Calculated properties

Calculations on Na3PdH5 (P4/mbm, tetragonal) with r2SCAN yield an in-plane (ab) electron effective mass of 0.79 m_0 and an electron mass parallel to the c-axis of 0.43 m_0.
Calculations on C12H12Cu3N8 (P-1, triclinic) with r2SCAN+rVV10 yield an effective electron mass at 19° to the ab-plane normal of 37 m_0.
With r2SCAN+rVV10, we obtain for Cs5CuBi2 (R-3m, rhombohedral) an in-plane (ab) electron effective mass of 0.21 m_0 and an electron mass parallel to the c-axis of 0.19 m_0.
With r2SCAN, we obtain for TlP2IO8 (C2/m, monoclinic) an electron effective mass along [010] of 0.39 m_0 and an electron mass 9° off the [10−1] direction of 5.7 m_0.
With r2SCAN, we obtain for RbSc(SeO3)(SeO4) (R-3m, rhombohedral) an in-plane (ab) electron effective mass of 1.4 m_0.
With r2SCAN, we obtain for Ag2PdCl6 (Pnnm, orthorhombic) a me*[100] of 2.5 m_0, an electron effective mass along [010] of 6.3 m_0 and an electron mass parallel to the c-axis of 9.0 m_0.
Calculations on C11H12N2OS (P-1, triclinic) with r2SCAN+rVV10 yield an electron mass 9° off the [1−10] direction of 6.5 m_0, an electron mass 12° off the [110] direction of 11 m_0 and a me* at 5° from c of 42 m_0.
With r2SCAN+rVV10, we obtain for Ba3MnU2S9 (P-3m1, trigonal) an in-plane (ab) electron effective mass of 2.7 m_0.
With r2SCAN, we obtain for LaYV2O8 (I-4m2, tetragonal) an in-plane (ab) electron effective mass of 1.4 m_0 and an electron mass parallel to the c-axis of 1.1 m_0.
With r2SCAN+rVV10, we obtain for C7H10O5 (P1, triclinic) an electron mass 7° off the [110] direction of 2.8 m_0, an electron mass 12° off the [011] direction of 16 m_0 and an electron mass 14° off the [1−11] direction of 30 m_0.
Calculations on Sr2NiIrO6 (P1) with r2SCAN+U yield an effective electron mass at 35° to the ab-plane normal of 1.5 m_0, an electron effective mass at 20° from the normal to the ac plane of 1.8 m_0 and an electron effective mass at 35° from the b axis of 37 m_0.
Calculations on CdScPuO6 (P-31c, trigonal) with r2SCAN yield an in-plane (ab) electron effective mass of 2.3 m_0 and an electron mass parallel to the c-axis of 4.1 m_0.
Calculations on Ag2BiAsS4 (Imma, orthorhombic) with r2SCAN yield an electron effective mass along [010] of 0.25 m_0, an electron mass parallel to the c-axis of 0.28 m_0 and a me*[100] of 0.35 m_0.
Calculations on Ra3SeO6 (R-3, rhombohedral) with r2SCAN yield an in-plane (ab) electron effective mass of 0.38 m_0 and an electron mass parallel to the c-axis of 0.40 m_0.
With r2SCAN+rVV10, we obtain for C11H9N5O (P21) a me*[100] of 1.7 m_0, an electron effective mass along [010] of 3.8 m_0 and an effective mass of electrons along the ab-plane normal of 10 m_0.
Calculations on CaCu2O2 (I41/amd) with r2SCAN yield an in-plane (ab) electron effective mass of 0.24 m_0 and an electron mass parallel to the c-axis of 0.39 m_0.
Calculations on KNiAsCl6 (P312, trigonal) with r2SCAN+U+rVV10 yield an in-plane (ab) electron effective mass of 20 m_0 and an electron mass parallel to the c-axis of 17 m_0.
With r2SCAN+rVV10, we obtain for Rb2KCaCl5 (Immm, orthorhombic) a me*[100] of 0.47 m_0, an electron mass parallel to the c-axis of 0.50 m_0 and an electron effective mass along [010] of 0.53 m_0.
Calculations on Al2Te2O7 (C2/c) with r2SCAN yield an effective electron mass at 13° to the ab-plane normal of 0.85 m_0, an electron effective mass along [010] of 1.2 m_0 and an electron effective mass at 13° from the a axis of 3.4 m_0.
Calculations on Cd[B(OH)4]2·2H2O (P2/c, monoclinic) with r2SCAN+rVV10 yield a me* at 5° from c of 0.51 m_0, an electron effective mass along [010] of 0.53 m_0 and an electron mass in a direction 5° away from the perpendicular to the b–c plane of 0.59 m_0.
Calculations on FeSbF4 (C2/m) with r2SCAN+U yield an electron effective mass along [010] of 0.091 m_0, an electron mass parallel to the c-axis of 4.3 m_0 and an effective electron mass along a* of 33 m_0.
With r2SCAN+U, we obtain for MgFe2Cr3O8 (Cm, monoclinic) an electron effective mass along [010] of 21 m_0 and a me*[100] of 33 m_0.
Calculations on Li2USnSe4 (P2/m, monoclinic) with r2SCAN yield an electron effective mass along [010] of 2.7 m_0, a me* at 2° from c of 2.8 m_0 and an electron mass in a direction 2° away from the perpendicular to the b–c plane of 37 m_0.
With r2SCAN, we obtain for InSbS4 (Imma, orthorhombic) an electron mass parallel to the c-axis of 0.38 m_0, an electron effective mass along [010] of 0.61 m_0 and a me*[100] of 0.64 m_0.
Calculations on Cs2Pd3Te4 (Fmmm, orthorhombic) with r2SCAN+rVV10 yield a me*[100] of 0.46 m_0, an electron mass parallel to the c-axis of 0.80 m_0 and an electron effective mass along [010] of 1.2 m_0.
With r2SCAN+rVV10, we obtain for C6H4LiNO3 (C2/c, monoclinic) a me* at 5° from c of 2.0 m_0, an electron mass in a direction 5° away from the perpendicular to the b–c plane of 3.2 m_0 and an electron effective mass along [010] of 8.6 m_0.
Calculations on CoInCl6 (C2, monoclinic) with r2SCAN+U+rVV10 yield an electron mass 8° off the [101] direction of 2.0 m_0, an electron effective mass along [010] of 5.8 m_0 and an electron mass 7° off the [10−1] direction of 18 m_0.
Calculations on ordered Sr0.25Ca0.75S (P4/mmm, tetragonal) with r2SCAN yield an in-plane (ab) electron effective mass of 0.43 m_0 and an electron mass parallel to the c-axis of 0.44 m_0.
Calculations on CrSb3(PO4)6 (R3, rhombohedral) with r2SCAN+U yield an in-plane (ab) electron effective mass of 0.78 m_0 and an electron mass parallel to the c-axis of 0.74 m_0.
Calculations on PbCd2Ni6Te3O18 (P63/m, hexagonal) with r2SCAN+U yield an in-plane (ab) electron effective mass of 0.87 m_0 and an electron mass parallel to the c-axis of 0.44 m_0.
With r2SCAN, we obtain for ordered AlAs0.5P0.5 (P-4m2, tetragonal) an in-plane (ab) electron effective mass of 0.38 m_0 and an electron mass parallel to the c-axis of 0.24 m_0.
With r2SCAN+rVV10, we obtain for ordered Sb2Se1.5S1.5 (Pmc21, orthorhombic) a me*[100] of 0.17 m_0, an electron effective mass along [010] of 0.87 m_0 and an electron mass parallel to the c-axis of 6.8 m_0.